{"compound": "P213 RuSi(100) on P-3m1 SnSe2(0001)", "method": "r²SCAN+rVV10 with HSE06 band edges", "valence band discontinuity ΔE_v (positive if higher in the film) [eV]": 0.79, "conduction band discontinuity ΔE_c (positive if higher in the film) [eV]": 0.22}
{"compound": "Ta₈Ru", "space_group": "R3̄", "method": "r²SCAN+rVV10", "calculated density [g cm⁻³]": 16.52, "decomposition energy ΔE_d (compound minus competing phases) [meV per atom]": 18, "cohesion energy [eV atom⁻¹]": 8.29, "total DOS at the Fermi energy [per eV per atom]": 0.95}
{"compound": "BaSrGa₂", "space_group": "Amm2", "method": "r²SCAN", "d_NN(Ga–Ga) [Å]": 2.60, "nearest-neighbour bond length d(Sr–Ga) [Å]": 3.37, "nearest-neighbour bond length d(Ba–Ga) [Å]": 3.51}
{"compound": "Ti2VSi3", "space_group": "Amm2", "system": "+1.6% biaxial strain in the (100) plane, other dimensions held", "method": "PBEsol", "lowest ω_opt(Γ) (< 0 if imaginary) [cm⁻¹]": 143.0}
{"compound": "Rb₂In₂Sb₂O", "space_group": "C2/m", "system": "Sb-121 Mossbauer data", "method": "r²SCAN+rVV10", "Sb isomer shift relative to InSb [mm/s]": -0.16, "Sb quadrupole coupling constant [mm/s]": 3.45, "principal EFG component V_zz at the Sb site [×10²¹ V/m²]": -7.88, "Sb-site field-gradient asymmetry parameter": 0.77}
{"compound": "Na₂MgO₂", "space_group": "P2₁/c", "method": "r²SCAN + SOC", "energy separation of the spin-split valence bands [meV]": 0.00, "k-linear spin-splitting coefficient of the valence band [eV Å]": 0.00, "spin-orbit-induced spin splitting in the conduction band [meV]": 0.00, "linear spin-splitting coefficient of the conduction band [eV Å]": 0.00}
{"compound": "InOBr", "space_group": "Pmmn", "method": "r²SCAN+rVV10", "average vibrational frequency of the indium atoms [cm⁻¹]": 161, "average vibrational frequency of the oxygen atoms [cm⁻¹]": 426, "average vibrational frequency of the bromine atoms [cm⁻¹]": 111}
{"compound": "CaCeH₅", "space_group": "I4₁md", "method": "r²SCAN", "principal EFG component V_zz at the Ca site [×10²¹ V/m²]": 0.34, "Ca-site field-gradient asymmetry parameter": 0.87, "Ca quadrupolar coupling constant C_Q (absolute value) [MHz]": 0.333, "highest NQR transition frequency for Ca [MHz]": 0.065}
{"compound": "ZrGeTe", "space_group": "P4/nmm", "measured": "density = 7.66 g/cm³ (tetragonal, X-ray density)", "method": "r²SCAN+rVV10", "calculated density [g cm⁻³]": 7.07, "decomposition energy ΔE_d (compound minus competing phases) [meV per atom]": -59, "cohesion energy [eV atom⁻¹]": 5.10, "total DOS at the Fermi energy [per eV per atom]": 0.18}
{"compound": "BaMnSn₂Se₄", "space_group": "Cmcm", "method": "r²SCAN+rVV10", "CBM effective mass [mₑ]": 0.70}
{"compound": "CsNpVBr₆", "space_group": "P312", "method": "r²SCAN+U", "E_hull [meV per atom]": 50, "calculated density [g cm⁻³]": 4.06}
{"compound": "TaWN₂", "space_group": "P6̄m2", "system": "-1.2% isotropic strain within the (0001) plane", "method": "r²SCAN", "lowest ω_opt(Γ) (< 0 if imaginary) [cm⁻¹]": 131.6}
{"compound": "ML SnS in contact with W(111)", "method": "r²SCAN+rVV10 with HSE06 band edges", "remark": "the sheet didn't stay whole; this method failed a lab check: a barrier's change between two contacts, against spectra", "electron Schottky barrier [eV]": 0.75, "hole Schottky barrier [eV]": 1.388}
{"compound": "ZnBe2Se3", "space_group": "Cc", "system": "Se on Zn's site", "method": "r²SCAN with HSE06 band edges", "unpaired electron count at charge +2": 0.00, "unpaired electron count at charge +1": 1, "unpaired electron count at charge 0": 0.00, "unpaired electron count at charge -1": 1, "unpaired electron count at charge -2": 0.00}
{"compound": "La₃ScGe₃", "space_group": "Pnma", "method": "r²SCAN", "enthalpy of formation [eV atom⁻¹]": -0.89}
{"compound": "Au₅Pd", "space_group": "R32", "method": "EAM (force field)", "mean atomic volume [Å3/atom]": 16.6}
{"compound": "TiPdAu₂", "space_group": "Pmmn", "method": "EAM (force field)", "mean atomic volume [Å3/atom]": 16.9}
{"compound": "BaTiPdAs₂", "space_group": "I4̄m2", "method": "r²SCAN", "enthalpy of formation [eV atom⁻¹]": -1.13}
{"compound": "Mg3Pt2Au", "space_group": "P4/mmm", "method": "r²SCAN", "absorption cross section per particle volume (C_abs/V) for a small sphere immersed in water, 400 to 700 nm [μm²/μm³]": 18, "absorption cross section per particle volume (C_abs/V) for a small sphere immersed in water, 700 to 1350 nm [μm²/μm³]": 3.1}
{"compound": "Sn2SeS", "space_group": "Pmn21", "system": "at 300 K", "method": "r²SCAN+rVV10", "frequency at which the normalised accumulated lattice thermal conductivity for 100 nm crystallites reaches 50% [cm⁻¹]": 48, "frequency at which the normalised accumulated lattice thermal conductivity for 100 nm crystallites reaches 90% [cm⁻¹]": 158}
{"compound": "ilmenite-type zinc metastannate", "system": "temperature: 300", "method": "r²SCAN+rVV10", "κ_ph ∥ c (300 K, BTE, r2SCAN) [W/m-K]": 6.90}
{"compound": "NiRhIr₂", "space_group": "I4̄m2", "method": "r²SCAN", "(ρλ)_max (worst transport axis) [×10⁻¹⁶ Ω m²]": 9.80, "degree of spin polarization of the current [%]": -6}
{"compound": "CsRbK2V2O7", "space_group": "C2/m", "method": "r²SCAN shifted to the HSE06 gap", "direct absorption edge (α = 1 μm⁻¹) [eV]": 5.08, "calculated offset of the absorption onset above the band gap [eV]": 0.01, "direct absorption edge (α = 10 μm⁻¹) [eV]": 5.28, "optical absorption coefficient for vertical transitions at a wavelength of 589 nm [per μm]": 0.00, "ideal solar cell efficiency for a 0.5 μm thick absorber with direct absorption only [%]": 0.0}
{"compound": "Mn₃O₄F₂", "space_group": "P2₁/c", "method": "r²SCAN+U", "mean atomic volume [Å3/atom]": 10.5}